Simulation summary

- MnFePtPd [P4mm]: DFT (PBE) (remark: not the ground state) unit cell volume (Z = 1) 58.89 Å³
- Mg2CdZn3O6 [P31m]: AM05 cell volume 150.8 Å³, number of atoms in the cell 12
- Pb2HgZn3Te6 [P3m1]: DFT (PBEsol) cell volume 405.9 Å³, number of formula units Z 1
- Ni3Ti5 [Im-3m, #229]: hybrid DFT (HSE06) conventional cell volume (16 atoms) 223.2 Å³